According to r2SCAN, TiTa2C3 (Immm) has an optical reflectivity R at 450 nm of 31 %, an optical reflectivity R at 550 nm of 32 %, an optical reflectivity R at 633 nm of 43 % and an optical reflectivity R at 650 nm of 45 %.
At the r2SCAN level, Hf3NiC (Cmcm) shows an optical reflectivity R at 450 nm of 41 %, an optical reflectivity R at 550 nm of 53 %, an optical reflectivity R at 633 nm of 58 % and an optical reflectivity R at 650 nm of 59 %.
According to r2SCAN, Hf2Rh2Cu2InAl (P-4m2) has an optical reflectivity R at 450 nm of 49 %, an optical reflectivity R at 550 nm of 33 %, an optical reflectivity R at 633 nm of 41 % and an optical reflectivity R at 650 nm of 45 %.
At the r2SCAN level, Ti3RhIr2 (Cmmm) shows an optical reflectivity R at 450 nm of 53 %, an optical reflectivity R at 550 nm of 54 %, an optical reflectivity R at 633 nm of 54 % and an optical reflectivity R at 650 nm of 54 %.